Task: estimate the SevenNet-l3i5+D3(BJ) (machine-learned potential) result for Pb2ZrTiO6 [P4mm].
Answer: volume of the unit cell 138.0 Å³ and number of atoms in the cell 10

Task: estimate the PET-MAD-S 1.6 (machine-learned potential) result for AlIn2Sb3 [Pmmn].
Answer: volume of the unit cell (Z = 2) 320.5 Å³ and volume per atom 26.71 Å³

Task: estimate the DFT (PBEsol) result for CaAlSi [I41md].
Answer: volume of the unit cell 258.0 Å³, number of atoms in the cell 12 and volume per atom 21.50 Å³

Q: What does HSEsol+SOC give for Y2Sc2BiTe3 [Cmmm]?
A: The volume of the unit cell (16 atoms) is 429.6 Å³.

Q: What does WC give for MgInI2Cl [P4/mmm]?
A: The volume of the unit cell is 158.5 Å³, the number of atoms in the cell is 5 and the volume per atom is 31.69 Å³.

Q: What does r2SCAN+D4 give for ordered In0.5Al0.5N [R-3m]?
A: The volume of the unit cell (hexagonal axes, 12 atoms) is 124.0 Å³.

Task: estimate the DFT (r2SCAN) result for TaPb2ScO6 [P4/mbm].
Answer: volume of the unit cell 268.9 Å³, number of formula units Z 2 and volume per atom 13.45 Å³

Q: What does MACE-MPA-0 (machine-learned potential) give for Rh3Mn2Mg [P4/mmm]?
A: The volume of the unit cell is 86.73 Å³ and the number of atoms in the cell is 6.